Formula & Symmetry & Method & Result \\
\hline
PaCe2K3Te6 & No. 12 & r2SCAN+rVV10 & Ce magnetic moment 1.15 μB; Pa magnetic moment 1.46 μB \\
RuCdSr2O6 & No. 12 & DFT (r2SCAN) & Ru magnetic moment 1.09 μB \\
CrY2Rb3Se6 & No. 12 & r2SCAN+rVV10 & Cr magnetic moment 3.02 μB \\
Zn2Mn6CN & No. 123 & DFT (r2SCAN) & Zn magnetic moment -0.06 μB; C magnetic moment -0.23 μB; N magnetic moment 0.03 μB \\